Calculated properties

Sr2Cr(CO3)F5 [P21/c] was studied in r2SCAN+U, where its effective density of states for holes at room temperature equals 1.5e+21 per cm³, its energy separation to the next valence band of the same spin equals 0.00 eV and its energy separation between the spin-up and spin-down valence-band maxima equals 0.27 eV.